Simulation summary

CsCl-type RuV
functional: r²SCAN
density: 9.38 g/cm³
cohesive energy: 5.80 eV/atom
states at Fermi level: 0.97 per eV per atom